First-principles data

At the PBEsol+DMFT level, ScFeCo in Imma shows a γ of 36.48 mJ/(mol K²). At the PBEsol+DMFT level, Ta3Mo (001) in P4/nmm (13.0 Å film) shows a γ of 6.592 mJ/(mol K²). At the PBEsol+DMFT level, Ni7Al in I4/mmm (-1.5% biaxial strain in the (100) plane) shows a γ of 76.848 mJ/(mol K²). According to PBEsol+DMFT, ZrVS2Se2 in P2/m has a γ of 27.096 mJ/(mol K²). According to PBEsol+DMFT, TaNi2As2 in P-3m1 has a γ of 6.115 mJ/(mol K²). At the PBEsol+DMFT level, PtCo4Pd in P2/m shows a γ of 116.40 mJ/(mol K²). At the PBEsol+DMFT level, VCo3Pd2 in C2/m shows a γ of 42.822 mJ/(mol K²). At the PBEsol+DMFT level, PtNi5 in P-6m2 (-1.5% biaxial strain in the (0001) plane) shows a γ of 146.22 mJ/(mol K²). At the PBEsol+DMFT level, Nb4InB2P in P-6m2 shows a γ of 5.656 mJ/(mol K²). At the PBEsol+DMFT level, Ta2Nb7 (010) in C2/m (7.0 Å film) shows a γ of 28.215 mJ/(mol K²). At the PBEsol+DMFT level, CuFeS2 in I-42d (remark: not the ground state) shows a γ of 16.920 mJ/(mol K²). At the PBEsol+DMFT level, PdNi12Ag3 in P4/mmm shows a γ of 312.8 mJ/(mol K²). According to PBEsol+DMFT, TaMoCo8Al2 in P3m1 has a γ of 68.09 mJ/(mol K²). At the PBEsol+DMFT level, Ba2CoN2 (010) in C2/m (5.6 Å film) shows a γ of 55.20 mJ/(mol K²). At the PBEsol+DMFT level, RuCoAl in Cmcm (-1.6% biaxial strain in the (001) plane) shows a γ of 37.14 mJ/(mol K²). At the PBEsol+DMFT level, Ir4Co in R-3m shows a γ of 24.620 mJ/(mol K²). According to PBEsol+DMFT, ZrNi2P2 in I4/mmm (-0.5% biaxial strain in the (100) plane) has a γ of 3.790 mJ/(mol K²). At the PBEsol+DMFT level, Co4Ti3Al in Im-3m shows a γ of 44.304 mJ/(mol K²). According to PBEsol+DMFT, Co2PtNi3 in R-3m has a γ of 116.58 mJ/(mol K²). At the PBEsol+DMFT level, SnTaMoS6 in P3m1 shows a γ of 7.119 mJ/(mol K²). According to PBEsol+DMFT, RhAl2 in Cmcm has a γ of 2.010 mJ/(mol K²). At the PBEsol+DMFT level, V2SnSb in Pmmm (1 + 1 superlattice) shows a γ of 9.260 mJ/(mol K²). According to PBEsol+DMFT, NbAl2C2 in R-3m has a γ of 3.185 mJ/(mol K²). According to PBEsol+DMFT, NiC in Cmcm has a γ of 3.210 mJ/(mol K²).